Calculations on Y3Pd3Al8 (space group Immm) with r²SCAN yield a plasma frequency of 3.10 eV, a rms Fermi velocity of 4.41 ×10⁵ m/s, a resistivity times mean free path of 24.2 ×10⁻¹⁶ Ω m², a lowest plasma frequency of 2.66 eV, a highest plasma frequency of 3.33 eV and a resistivity times mean free path along best axis of 21.0 ×10⁻¹⁶ Ω m².